Rh5Si3 (Pbam) by PBEsol → volume of the conventional unit cell (16 atoms) 207.8 Å³, volume per atom 12.99 Å³
tetragonal Ir5CoAl4 (P4/mmm) by r²SCAN → volume of the conventional unit cell 133.3 Å³, number of atoms in the cell 10, volume per atom 13.33 Å³
orthorhombic VTaO4 (Cmmm) by PW91 → volume of the conventional unit cell 134.7 Å³, number of atoms in the cell 12, volume per atom 11.23 Å³
wurtzite HgTe by HSE12 → volume of the conventional unit cell (4 atoms) 140.0 Å³, volume per atom 35.00 Å³
triclinic Cu2Fe2WS5 (P1) by r2SCAN+rVV10 → volume of the conventional unit cell (Z = 4) 683.6 Å³
orthorhombic Sn3Pb3Si2 (Pmm2) by PET-OMat-S (machine-learned potential) → volume of the conventional unit cell 275.3 Å³, number of atoms in the cell 8, volume per atom 34.41 Å³
tetragonal CoZn3 (I4/mmm) by MACE-MPA-0 (machine-learned potential) → volume of the conventional unit cell 103.7 Å³, number of atoms in the cell 8, volume per atom 12.96 Å³
In3GaP4 (P-43m) by r²SCAN → volume of the conventional unit cell 194.1 Å³, number of formula units Z 1